Simulation summary

Calculations on NaSrSb (#216) with DFT-r2SCAN yield a rigidity modulus of 15 GPa and a modulus of elasticity of 37 GPa. With r2SCAN+U, we obtain for NiW3(PO4)6 (#1) an E above hull of 20 meV per atom and a ρ of 4.24 g cm⁻³. Calculations on Y2IrSi2 (P4/mbm) with DFT-r2SCAN yield an interband ε2 at 3 eV of 15 and an interband ε2 at 5 eV of 10. Calculations on Ta6Rh5Pd (Immm) with DFT-r2SCAN yield a ρλ product along the least favorable axis of 8.31 ×10⁻¹⁶ Ω m². With DFT-r2SCAN, we obtain for Ta3CN (#160) a ρ of 15.10 g cm⁻³, a ΔE vs. competing phases of 137 meV per atom, an E_coh per atom of 8.08 eV atom⁻¹ and a DOS at the Fermi level of 0.42 per eV per atom. With MACE-MPA-0 (machine-learned potential), we obtain for MgRuGe2O6 (#12) a formation enthalpy of -1.53 eV atom⁻¹. Calculations on a vacancy on the O sublattice (VO) in Tm3B5O12 (#53) (Wyckoff site 4h, x = 0, y = 0.24, z = 0.93) with r2SCAN with HSE06 band edges (remark: further charges may be stable; 4f levels left out) yield a trap level Et − Ev (+2/0) of 4.26 eV, a trap depth Ec − Et (+2/0) of 2.91 eV, a trap level Et − Ev (0/-1) of 6.98 eV and a trap depth Ec − Et (0/-1) of 0.19 eV. With DFT-HSE06, we obtain for a P-on-In antisite defect (PIn) in CuAu-ordered In0.5Ga0.5P (#115) an E_ZPL (hole capture, initial charge +1) of 1.06 eV, a lattice reorganization energy λ (h⁺ capture, initial q = +1) of 0.32 eV, a mean phonon energy of the q → q + 1 hole-capture transition with q = +1 of 32 meV, a lower-bound estimate of the Huang–Rhys parameter S for hole trapping in charge state +1 of 9.8, a classical nonradiative hole-trapping barrier (defect charge +1 before capture) of 0.43 eV and a peak emission energy Eem for hole capture at charge +1 (if radiative) of 0.74 eV. Calculations on Ti2RhSi2 (#127) with DFT-r2SCAN yield a compression modulus of 182 GPa. With DFT (LDA), we obtain for NaLi2Rh3S6 (#148) (uniaxially strained by +1.6% along [0001]) a calculated energy gap of 0.81 eV. With r2SCAN+U, we obtain for AcFeO3 (#221) a CBM effective mass of 6.20 m0. Calculations on NbMnNiPt (Pmmm) with DFT-r2SCAN yield a fractional change in magnetic moment per fractional change in volume of 1.37 and a bulk modulus of 190 GPa. Calculations on a vacancy on the Si sublattice (VSi) in Ge2SiAs3 (#12) with r2SCAN+rVV10 with HSE06 band edges (remark: further charges may be stable) yield a trap level Et − Ev (0/-1) of 0.56 eV, a trap depth Ec − Et (0/-1) of 0.54 eV, a trap level Et − Ev (-1/-2) of 0.84 eV and a trap depth Ec − Et (-1/-2) of 0.26 eV. Calculations on Cs4H2IBr (P2/m) with r2SCAN+rVV10 yield a Br NQCC (absolute value) of 19.3 MHz and a highest ν_NQR(Br) of 9.76 MHz. Calculations on GdCoSi (#129) with DFT-r2SCAN yield a gadolinium 5d density of states at the Fermi energy per eV per gadolinium atom of 0.69, a gadolinium 4f density of states at the Fermi energy per eV per gadolinium atom of 0.029, a cobalt 3d density of states at the Fermi energy per eV per cobalt atom of 0.49 and a silicon 3p density of states at the Fermi energy per eV per silicon atom of 0.22. With DFT-r2SCAN, we obtain for CsTiO6Br (#149) (lattice fixed to that of CsTiO6I) a frequency of the lowest Γ-point optical mode (negative values denote imaginary frequencies) of 52.36 cm^-1, a ⟨ε∞⟩ of 3.728 and a n_avg (long-wavelength limit, mean over directions) of 1.931.